| formula | space group | functional | mean electron mass [m_e] |
|---|---|---|---|
| MgZn3Te4 | I-42m | r²SCAN | 0.15 |
| Na₃BrCl₂ | P3̄m1 | r²SCAN | 0.39 |
| cubic RbNiF₃ | Pm3̄m | r2SCAN+U | 2.70 |
| Mg2Cd2Se3S | Pmm2 | LDA | 0.23 |